Simulation summary

Calculations on KAgNi2F6 (space group No. 225) with PBE yield a largest atomic moment of 1.55 μB, a magnetisation of 0.00 T and a lead of parallel spins over the best other order of -193 meV per magnetic atom.
With r2SCAN, we obtain for LaCrS3 (space group No. 62) a largest atomic moment of 2.72 μB, a magnetisation of 0.00 T and a lead of parallel spins over the best other order of -3.9 meV per magnetic atom.
Calculations on Hf6Co16Si7 (space group Fm-3m) with r2SCAN yield a largest atomic moment of 1.13 μB, a magnetisation of 0.00 T, a size of the spin polarisation at Fermi level of 0.0 % and a lead of parallel spins over the best other order of -24 meV per magnetic atom.
With r2SCAN, we obtain for Co2IrPd2 (space group No. 187) (remark: the magnetic order is undecided) a largest atomic moment of 2.26 μB, a magnetisation of 0.94 T, a size of the spin polarisation at Fermi level of 67 % and a lead of parallel spins over the best other order of 2 meV per magnetic atom.
Calculations on CrRhO2(OH)2 (space group No. 26) with r2SCAN+U+rVV10 yield a largest atomic moment of 2.47 μB, a magnetisation of 0.00 T and a lead of parallel spins over the best other order of -1 meV per magnetic atom.
Calculations on Nb6AuCd (space group No. 200) with r2SCAN (remark: the magnetic order is undecided) yield a largest atomic moment of 0.15 μB, a magnetisation of 0.13 T, a size of the spin polarisation at Fermi level of 0.0 % and a lead of parallel spins over the best other order of 1 meV per magnetic atom.
Calculations on MgMn3Te4 (space group No. 43) with r2SCAN+rVV10 yield a largest atomic moment of 4.39 μB, a magnetisation of 0.00 T and a lead of parallel spins over the best other order of -115 meV per magnetic atom.
Calculations on Gd3FeO6 (space group No. 36) with r2SCAN yield a largest atomic moment of 6.85 μB, a magnetisation of 1.34 T and a lead of parallel spins over the best other order of -15 meV per magnetic atom.
Calculations on ScFeSb (space group No. 216) with r2SCAN (remark: the magnetic order is undecided) yield a largest atomic moment of 2.13 μB, a magnetisation of 0.00 T, a size of the spin polarisation at Fermi level of 0.0 % and a lead of parallel spins over the best other order of 0.0 meV per magnetic atom.
Calculations on NiFe2O4 (space group No. 160) with r2SCAN+U yield a largest atomic moment of 3.96 μB, a magnetisation of 0.79 T and a lead of parallel spins over the best other order of -131 meV per magnetic atom. In the lab, NiFe2O4 (inverse spinel, Fd-3m) shows an ordered moment of 4.86 μB (for Fe, tetrahedral A site, neutron diffraction). In the lab, NiFe2O4 (trevorite, Fd-3m) shows a saturation magnetisation of 0.339 T.
With r2SCAN, we obtain for Zr3Co5B2 (space group No. 127) (remark: the magnetic order is undecided) a largest atomic moment of 0.96 μB, a magnetisation of 0.29 T, a size of the spin polarisation at Fermi level of 81 % and a lead of parallel spins over the best other order of 1.4 meV per magnetic atom.
Calculations on CrB-type LuGa with r2SCAN yield a largest atomic moment of 0.07 μB, a magnetisation of 0.05 T, a size of the spin polarisation at Fermi level of 25 % and a lead of parallel spins over the best other order of 3 meV per magnetic atom.